Calculated properties

Task: estimate the PBEsol + SOC result for Heusler ScNi2Sn (Fm-3m).
Answer: superconducting gap Δ 0.12 meV, λL 61 nm, coherence length in the superconducting state 420 nm, electronic specific heat coefficient γ including electron-phonon enhancement 8.9 mJ/(K² mol of formula units), density of states at the Fermi level for both spins 0.63 per eV per atom and Drude plasma energy 3.9 eV

Task: estimate the DFT-r2SCAN result for YNi2Ge2 (I4/mmm).
Answer: superconducting gap Δ 0.071 meV, λL 48 nm, coherence length in the superconducting state 1100 nm, electronic specific heat coefficient γ including electron-phonon enhancement 9.5 mJ/(K² mol of formula units), density of states at the Fermi level for both spins 0.56 per eV per atom and Drude plasma energy 4.9 eV

Task: estimate the DFT-r2SCAN result for Ni2LaSi2 (I4/mmm, #139).
Answer: superconducting gap Δ 0.11 meV, λL 51 nm, coherence length in the superconducting state 620 nm, electronic specific heat coefficient γ including electron-phonon enhancement 10 mJ/(K² mol of formula units), density of states at the Fermi level for both spins 0.59 per eV per atom and Drude plasma energy 4.6 eV

Task: estimate the PBEsol + SOC result for sudburyite (PdSb).
Answer: superconducting gap Δ 0.13 meV, relative width of the superconducting gap distribution 79 %, λL 37 nm, coherence length in the superconducting state 890 nm, electronic specific heat coefficient γ including electron-phonon enhancement 3.2 mJ/(K² mol of formula units) and density of states at the Fermi level for both spins 0.44 per eV per atom

Task: estimate the DFT-r2SCAN result for cubic Laves phase Cr2Nb.
Answer: superconducting gap Δ 2.1 meV, relative width of the superconducting gap distribution 24 %, λL 68 nm, coherence length in the superconducting state 14 nm, electronic specific heat coefficient γ including electron-phonon enhancement 16 mJ/(K² mol of formula units) and density of states at the Fermi level for both spins 1.13 per eV per atom

Q: What does DFT-r2SCAN give for Pt2SrSi (P6222, #180)?
A: The superconducting gap Δ is 0.059 meV, the λL is 85 nm, the coherence length in the superconducting state is 930 nm, the electronic specific heat coefficient γ including electron-phonon enhancement is 5.6 mJ/(K² mol of formula units), the density of states at the Fermi level for both spins is 0.41 per eV per atom and the Drude plasma energy is 2.8 eV.